LaMgAl (#74) by r2SCAN+rVV10 -> total magnetic moment 0.00 μB per formula unit
KFeO₃ (#214) by r2SCAN+U -> total magnetic moment 0.00 μB per formula unit
FePd₇ (#225) by DFT-PBEsol -> total magnetic moment 5.22 μB per formula unit
RuOF2 (Pm) by r2SCAN+rVV10 -> total magnetic moment 0.00 μB per formula unit
CoAu2Te5 (P-1) by r2SCAN+rVV10 (remark: the magnetic order is undecided) -> total magnetic moment 0.05 μB per formula unit
V4Si4O13 (P-1) by r2SCAN+U -> total magnetic moment 0.00 μB per formula unit
K3Hg2Bi3 (Cmcm) by r2SCAN+rVV10 -> total magnetic moment 0.00 μB per formula unit
Al₈NbMo₃N₁₆H₈ (#25) by DFT-r2SCAN -> total magnetic moment 0.00 μB per formula unit